r²SCAN run on NdTa₂N₄ (Pnma) finished: unit cell volume (28 atoms) = 343.0 Å³, volume per atom = 12.25 Å³